{"compound": "MoF₅ (molybdenum(V) fluoride)", "space_group": "No. 15", "method": "r²SCAN+U+rVV10", "Curie–Weiss temperature [K]": 5.2}
{"compound": "a-Sc₀.₆Ga₀.₄O₁.₅/4H-SiC heterojunction", "method": "dielectric-dependent PBE0", "remark": "a learned potential made the glass", "theoretical Eg,ins [eV]": 5.431}
{"compound": "Sr₂NiCuGe₄", "space_group": "No. 38", "method": "DFT (r2SCAN)", "theoretical VBM–CBM gap [eV]": 0.00}
{"compound": "Ba₃SrMg₈", "space_group": "No. 156", "method": "DFT (r2SCAN)", "avg. Bader charge (Ba) [e]": 0.92, "avg. Bader charge (Sr) [e]": 1.18, "avg. Bader charge (Mg) [e]": -0.49}